First-principles data

O7P2Zr (Pnnm), fluorine-on-oxygen substitution (F_O), site 8h at 0.2 0.93 0.27 by HSE06 (remark: The perfect crystal gains by a distortion that a defect or a carrier set off in another calculation, so it is probably unstable at 0 K, and these numbers are for the undistorted form) -> transition level above valence band (+1/-1) 4.09 eV, transition level below conduction band (+1/-1) 1.98 eV